Simulation summary

At the r2SCAN shifted to the HSE06 gap level, K3Tm(PO4)2 (P21/m) shows an index of refraction at 20° to the a-axis for a wavelength of 589 nm of 1.64, a b-axis refractive index at 589 nm of 1.65 and a 589 nm refractive index for polarization 20° off the c-axis of 1.66.
According to r2SCAN shifted to the HSE06 gap, CaSn(PO4)2 (C2/m, no. 12) has a b-axis refractive index at 589 nm of 1.65, an index of refraction at 22° to the a-axis for a wavelength of 589 nm of 1.67 and a 589 nm refractive index for polarization 21° off the c-axis of 1.70.
At the r2SCAN+rVV10 shifted to the HSE06 gap level, MgSe (R-3m, no. 166) shows a refractive index at 589 nm (E ⊥ c) of 2.08 and a refractive index n in the crystallographic c direction at λ = 589 nm of 2.04. When MgSe (phase not stated) is measured, the refractive index is 2.42 (at 589 nm). When MgSe (rock salt, Fm-3m) is measured, the refractive index is 2.44 (at 589 nm).
According to r2SCAN+U shifted to the HSE06 gap, Sr8Cr3RuO16 (I422, no. 97) has a refractive index at 589 nm (E ⊥ c) of 2.62 and a refractive index n in the crystallographic c direction at λ = 589 nm of 2.38.
At the r2SCAN shifted to the HSE06 gap level, Zn(NO3)2 (R-3, no. 148) shows a refractive index at 589 nm (E ⊥ c) of 1.75 and a refractive index n in the crystallographic c direction at λ = 589 nm of 1.69.
At the r2SCAN shifted to the HSE06 gap level, SrCd(SeO3)2 (P21/c, no. 14) shows a b-axis refractive index at 589 nm of 1.81, a refractive index at 589 nm nearly normal to the ab plane of 1.81 and an index of refraction at 7° to the a-axis for a wavelength of 589 nm of 1.83.
According to r2SCAN+U shifted to the HSE06 gap, KCeBr3 (C2/m, no. 12) has a b-axis refractive index at 589 nm of 1.48, a n(589 nm) nearly ⊥ bc of 1.90 and a 589 nm refractive index for polarization 3° off the c-axis of 2.86.
According to r2SCAN+rVV10 shifted to the HSE06 gap, C6H8Cl4N4Pt (C2/c, no. 15) has a b-axis refractive index at 589 nm of 1.87, a 589 nm refractive index for polarization 37° off the c-axis of 1.88 and an index of refraction at 33° to the a-axis for a wavelength of 589 nm of 2.01.
At the r2SCAN+rVV10 shifted to the HSE06 gap level, Ac2ONI (I-4m2, no. 119) shows a refractive index at 589 nm (E ⊥ c) of 2.42 and a refractive index n in the crystallographic c direction at λ = 589 nm of 2.32.
According to r2SCAN shifted to the HSE06 gap, LiMnIO6 (P312, no. 149) has a refractive index at 589 nm (E ⊥ c) of 2.21 and a refractive index n in the crystallographic c direction at λ = 589 nm of 1.96.
At the r2SCAN shifted to the HSE06 gap level, Na2BaCeF8 (I-4m2, no. 119) shows a refractive index at 589 nm (E ⊥ c) of 1.55 and a refractive index n in the crystallographic c direction at λ = 589 nm of 1.56.
According to r2SCAN shifted to the HSE06 gap, Sr3Sc4O9 (R3, no. 146) has a refractive index at 589 nm (E ⊥ c) of 1.97 and a refractive index n in the crystallographic c direction at λ = 589 nm of 2.01.